{"formula": "C17H18O", "sg": "P-1", "xc": "r²SCAN+rVV10", "EFG tensor eigenvalue Vzz for O [×10²¹ V/m²]": -18.1, "oxygen electric field gradient (EFG) asymmetry parameter": 0.31, "O quadrupolar coupling magnitude [MHz]": 11.2, "highest pure quadrupole resonance frequency of oxygen [MHz]": 3.31}